Crystal & Space group & Theory & Result \\
\hline
Li$_5$VO(PO$_4$)$_2$ & Ibam, orthorhombic & r2SCAN+U & local magnetic moment on V 1.53 μB \\
Ba8Ag2Zn & C2/m & r2SCAN meta-GGA & local magnetic moment on Ag 0.04 μB; local magnetic moment on Zn -0.21 μB \\
TiFeCo$_2$Ir$_2$Ga$_2$ & P$\bar{4}$m2, tetragonal & r2SCAN meta-GGA & local magnetic moment on Ti -0.19 μB; local magnetic moment on Fe 3.17 μB; local magnetic moment on Co 1.54 μB; local magnetic moment on Ir 0.22 μB \\
KIn2CrCl6 & P21/c & r2SCAN+U+rVV10 & local magnetic moment on Cr 2.74 μB \\
PuNH & F-43m & r2SCAN meta-GGA & local magnetic moment on Pu 3.67 μB \\
TiCrNi$_{14}$ & P4/mmm, tetragonal & r2SCAN meta-GGA & local magnetic moment on Ti -0.11 μB; local magnetic moment on Cr -2.56 μB \\
La$_3$Co & Pnma, orthorhombic & r2SCAN meta-GGA & local magnetic moment on Co 0.08 μB \\
MnCoB & Fmmm & r2SCAN meta-GGA & local magnetic moment on Co 1.49 μB \\
TiNi$_7$ & P$\bar{6}$m2, hexagonal & r2SCAN meta-GGA & local magnetic moment on Ti -0.20 μB \\
CaLaCrSnO$_6$ & Pc, monoclinic & r2SCAN+U & local magnetic moment on Cr 2.43 μB \\
AcCd & Pm$\bar{3}$m, cubic & r2SCAN meta-GGA & local magnetic moment on Ac 0.10 μB \\
Ni5Ir & Amm2 & r2SCAN meta-GGA & local magnetic moment on Ir 0.73 μB \\